{"formula": "In4PSb3", "sg": "#156", "xc": "PBE+D3(BJ)", "unit cell volume [Å³]": 263.1, "number of formula units Z": 1}
{"formula": "ordered Sc0.6In0.4N", "sg": "#166", "xc": "PET-OMat-S+D3(BJ) (machine-learned potential)", "cell volume V (hexagonal axes, 30 atoms) [Å³]": 354.4}
{"formula": "ScGaCO", "sg": "#166", "xc": "DFT (r2SCAN)", "unit cell volume (hexagonal axes, Z = 6) [Å³]": 286.5}
{"formula": "PbS", "sg": "#194", "xc": "PET-OMat-S (machine-learned potential)", "unit-cell volume [Å³]": 132.0, "number of atoms in the cell": 4, "volume per atom [Å³]": 33.00}
{"formula": "Sn2Si3", "sg": "Imm2", "xc": "PET-OMAD-S (machine-learned potential)", "cell volume V [Å³]": 505.6, "number of formula units Z": 4}
{"formula": "CaAlSiH", "sg": "#156", "xc": "DFT (r2SCAN)", "volume of the conventional unit cell (Z = 1) [Å³]": 69.76}
{"formula": "Gd2Pt8P", "sg": "#38", "xc": "DFT (r2SCAN)", "unit cell volume [Å³]": 396.2, "number of formula units Z": 2, "volume per atom [Å³]": 18.01}
{"formula": "MnNi2InN", "sg": "#123", "xc": "DFT (PBEsol)", "remark": "doubtful", "cell volume V [Å³]": 56.87, "number of atoms in the cell": 5}
{"formula": "CuZn7", "sg": "#225", "xc": "SevenNet-0 (machine-learned potential)", "conventional cell volume (Z = 4) [Å³]": 458.3}
{"formula": "MnPdS2", "sg": "#166", "xc": "DFT (r2SCAN)", "unit cell volume (hexagonal axes, Z = 3) [Å³]": 212.2, "volume per atom [Å³]": 17.68}
{"formula": "LiAlI4", "sg": "I-4", "xc": "DFT (r2SCAN)", "unit cell volume (Z = 2) [Å³]": 496.2}
{"formula": "LaSi3As5", "sg": "#62", "xc": "r2SCAN+rVV10", "cell volume V [Å³]": 844.9, "number of atoms in the cell": 36}
{"formula": "OsSi2", "sg": "#225", "xc": "DFT (r2SCAN)", "unit cell volume (Z = 4) [Å³]": 183.2, "volume per atom [Å³]": 15.26}
{"formula": "SnC2SiO8", "sg": "Immm", "xc": "MACE-MPA-0 (machine-learned potential)", "remark": "doubtful: it relaxed to a cell whose proportions differ from the given one's by over 8%", "unit cell volume [Å³]": 270.0, "number of atoms in the cell": 24}
{"formula": "LaGa2", "sg": "#191", "xc": "DFT (PBEsol)", "conventional cell volume (Z = 1) [Å³]": 69.24}
{"formula": "SrGeV2O8", "sg": "C2/m", "xc": "DFT (r2SCAN)", "cell volume [Å³]": 331.1, "number of atoms in the cell": 24, "volume per atom [Å³]": 13.79}
{"formula": "C4H10Se", "sg": "#1", "xc": "r2SCAN+D3(BJ)", "remark": "doubtful", "volume of the unit cell (Z = 2) [Å³]": 280.0}
{"formula": "BaCa3Ti4O12", "sg": "#107", "xc": "r2SCAN+rVV10", "cell volume V [Å³]": 477.6, "number of atoms in the cell": 40, "volume per atom [Å³]": 11.94}
{"formula": "Ga5Te3S2", "sg": "#139", "xc": "DFT (PBEsol)", "unit cell volume [Å³]": 442.4, "number of formula units Z": 2}
{"formula": "SrSbO3", "sg": "#148", "xc": "DFT (r2SCAN)", "unit cell volume (hexagonal axes, Z = 6) [Å³]": 430.5, "volume per atom [Å³]": 14.35}
{"formula": "Ge5S2Se2Te", "sg": "#160", "xc": "DFT (r2SCAN)", "volume of the unit cell (hexagonal axes, 30 atoms) [Å³]": 705.7}
{"formula": "LiNaAg2I4", "sg": "#121", "xc": "PET-MAD-S 1.6 (machine-learned potential)", "unit cell volume [Å³]": 584.0, "number of atoms in the cell": 16}
{"formula": "IrGaB", "sg": "#63", "xc": "DFT (r2SCAN)", "unit-cell volume (Z = 4) [Å³]": 150.8, "volume per atom [Å³]": 12.57}
{"formula": "Ru4CuAl5", "sg": "#123", "xc": "PET-OMat-S (machine-learned potential)", "volume of the unit cell (10 atoms) [Å³]": 135.2, "volume per atom [Å³]": 13.52}